First-principles data

PET-OMat-S (machine-learned potential) gives NaSrSCl (R3m) a lowest zone-center optical phonon frequency (negative if imaginary) of 97.76 1/cm, an average lattice thermal conductivity at room temperature of 1.988 W/(m·K), a basal-plane (⊥ c) lattice thermal conductivity at room temperature of 2.517 W/(m·K), a lattice thermal conductivity in the c direction at room temperature of 0.931 W/(m·K) and an average lattice thermal conductivity of the isotopically pure crystal at room temperature of 1.996 W/(m·K).
DFT-PBEsol gives W5Mo4 (I4/mmm) (-3% biaxial strain in the (100) plane) a lowest zone-center optical phonon frequency (negative if imaginary) of 117.7 1/cm.
DFT-r2SCAN predicts that B4PAs2Sb (#160) (ε_biax = +0.5% in the (11-20) plane) has a lowest zone-center optical phonon frequency (negative if imaginary) of 94.32 1/cm.
r²SCAN+D3(BJ) predicts that SnSSe (#164) has a lowest zone-center optical phonon frequency (negative if imaginary) of 24.46 1/cm.
DFT-PBEsol predicts that Sn2PbSi5 (#111) (constrained to the Sn2GeSi5 lattice) has a lowest zone-center optical phonon frequency (negative if imaginary) of 33.89 1/cm.
DFT-r2SCAN predicts that beta-beryllium oxide has a lowest zone-center optical phonon frequency (negative if imaginary) of 188.9 1/cm.
PBEsol+U gives Cu3N (Pm-3m) (+2.4% biaxial strain in the (110) plane, other dimensions held) a lowest zone-center optical phonon frequency (negative if imaginary) of 86.61 1/cm.
rev-vdW-DF2 predicts that tin tetrachloride (#15) (at 3 GPa) has a lowest zone-center optical phonon frequency (negative if imaginary) of 51.92 1/cm.